Formula; Space group; Case; Method; Directionally averaged κL at room temperature from the r2SCAN phonon BTE with one element's mass altered [W/(m K)]; r2SCAN Boltzmann-transport lattice thermal conductivity κl along the best-conducting direction at room temperature after mass substitution on one element [W/(m K)]; r2SCAN BTE phonon thermal conductivity κph in the direction of poorest heat conduction at room temperature, with one element assigned a different mass [W/(m K)]; κ_lat anisotropy ratio (max/min) at room temperature from the r2SCAN phonon BTE with mass substitution on a single element; r2SCAN BTE isotope-pure κph at room temperature, averaged over directions, with one element assigned a different mass [W/(m K)]; Mean phonon Γ/ω at room temperature (r2SCAN BTE, atomic mass of one species altered) [%]
SnZnSbP; Cc; temperature: 300, mass of: P, mass: 121.8; Boltzmann equation in r2SCAN+rVV10, with P's mass set to 121.8; 13.37; 13.97; 12.88; 1.08; 13.65; 0.73